Computed values

Au<sub>5</sub>YCa<sub>4</sub> (P4/mmm, No. 123) by r2SCAN -> plasma frequency 5.74 eV, RMS Fermi velocity 6.63 ×10⁵ m/s, product of electrical resistivity ρ and carrier mean free path λ 10.9 ×10⁻¹⁶ Ω m², smallest principal plasma frequency 5.26 eV, largest principal plasma frequency 5.97 eV, ρλ product along the best axis 10.0 ×10⁻¹⁶ Ω m²
MgScCa (P4/nmm, No. 129) by r2SCAN -> nearest-neighbour Sc–Mg distance 3.12 Å, nearest-neighbour Ca–Mg distance 3.44 Å